DFT results

When Tl2MgNiF6 (P4/mmm) is calculated with r2SCAN+U, the mass per unit volume is 7.38 g/cc and the ΔE vs. competing phases is 3 meV per atom. We ran PBEsol on TiWCuAl (F-43m) (remark: without LO-TO splitting) and found that its ω_max(Γ) is 297 1/cm. When L12 Cu3Pd (Pm-3m) is calculated with PET-OMAD-S (machine-learned potential), the isotropic aggregate VS is 2.348 km s⁻¹ and the ΘD (elastic) is 341.2 K. Experimentally, Cu3Pd (disordered fcc (A1), Fm-3m) has a Debye temperature of 323 K (calorimetric). When yttrium nickel borocarbide (I4/mmm) (-2% biaxial strain parallel to (001)) is calculated with PBE, the cell volume per atom is 11 Å³/atom. When MnPtAl2 (I4/mmm) is calculated with r2SCAN, the formation energy is -0.7 eV atom⁻¹. We ran r2SCAN on Mn3Se2S (Cmcm) and found that its net spin moment is 0.0 μB/atom. We ran r2SCAN+rVV10 on In3AsTe2Br2 (P3m1) and found that its formation energy is -0.6 eV atom⁻¹. When LiCu3HfS4 (P-43m) is calculated with r2SCAN, the mass per unit volume is 4.83 g/cc, the ΔE vs. competing phases is 50 meV per atom and the E_coh is 4.44 eV atom⁻¹. We ran r2SCAN+D4 on ScSbO3 (R-3) and found that its mass per unit volume is 4.41 g/cc and its ΔE vs. competing phases is 47 meV per atom. We ran r2SCAN on the (210) surface of BaPtP (P213) and found that its E_surf is 0.7 J/m2. We ran PET-OMat-S (machine-learned potential) on CoAl3 (P4/mmm) and found that its formation energy is -0.3 eV atom⁻¹. In experiments on CoAl3 (phase not stated), the formation enthalpy is -36.4 kcal/mol, or -0.395 eV/atom (298 K). When NaPd2Si2 (I4/mmm) is calculated with r2SCAN, the cell volume per atom is 17 Å³/atom. We ran HSE06 on InTiNbO6 (P42nm) and found that its calculated smallest valence-to-conduction band separation at the same k-point is 3.73 eV, its mass per unit volume is 5.63 g/cc and its ΔE vs. competing phases is 57 meV per atom. We ran r2SCAN+rVV10 on AgAlSn2P4 (I-4) and found that its mass per unit volume is 4.44 g/cc, its ΔE vs. competing phases is 38 meV per atom and its E_coh is 3.70 eV atom⁻¹. When Sr2La2Sb3 (I213) is calculated with r2SCAN, the min(E_non-FM) − EFM is 16 meV per magnetic atom. When SrCuSi (P-6m2) is calculated with r2SCAN, the smallest principal value of the plasma frequency tensor is 1.69 eV, the maximum plasma frequency over all directions is 5.89 eV, the RMS Fermi velocity vF,rms is 6.42 10⁵ m/s, the ρ0λ is 14.7 10⁻¹⁶ Ω m², the product of bulk resistivity and mean free path along the most favourable axis is 10.7 10⁻¹⁶ Ω m² and the ρλ along the worst axis is 62.8 10⁻¹⁶ Ω m². We ran HSE06 on Al2TeSe4 (I4/m) and found that its calculated VBM–CBM gap is 2.2 eV. When tungstyl chloride (Fmm2) is calculated with r2SCAN+D4, the cell volume per atom is 21 Å³/atom. We ran PET-MAD-S 1.6 (machine-learned potential) on dilithium cyanamide (I4/mmm) (+1.8% shear, axes [100] and [001]) and found that its lattice thermal conductivity at 300 K, averaged over x, y and z is 15.58 W m⁻¹ K⁻¹, its lattice thermal conductivity κ⊥ (normal to c) at 300 K is 17.31 W m⁻¹ K⁻¹, its c-axis κ_lat at 300 K is 12.13 W m⁻¹ K⁻¹ and its average κL at 300 K (isotopically pure) is 15.86 W m⁻¹ K⁻¹. We ran r2SCAN+rVV10 on niobium(IV) iodide (P21/c) and found that its net spin moment is 0.0 μB/atom. We ran r2SCAN on YAu6 (R-3) and found that its mass per unit volume is 16.09 g/cc, its ΔE vs. competing phases is 26 meV per atom, its E_coh is 3.94 eV atom⁻¹ and its Fermi-level density of states is 0.31 per eV per atom. When γ-SnF2 (P41212) is calculated with r2SCAN, the mass per unit volume is 4.73 g/cc and the E_coh is 4.07 eV atom⁻¹. Experiment gives SnF2 (C2/c) a cohesive energy of 3.81 eV per atom (heats of formation). Experiment gives SnF2 (monoclinic, C2/c) a density of 4.85 g/cm³. When HgSiN2 (P3m1) is calculated with r2SCAN (remark: doubtful: it includes the strain energy of another functional's geometry), the formation energy is 0.2 eV atom⁻¹. We ran PET-OMat-S (machine-learned potential) on TaP (P-6m2) (-1.2% biaxial strain in the (0001) plane) and found that its lowest q = 0 optical phonon frequency ν_opt (minus sign if imaginary) is 343.0 1/cm.